1. HgP2 [C2/m]: hybrid DFT (HSE06) theoretical single-layer band gap 0.48 eV
2. Gd(NO3)3 [#14]: hybrid DFT (HSE06) theoretical single-layer band gap 5.36 eV
3. AsP3 [#8]: hybrid DFT (HSE06) theoretical single-layer band gap 2.54 eV
4. CuPd2F11 [#72]: hybrid DFT (HSE06) theoretical single-layer band gap 0.42 eV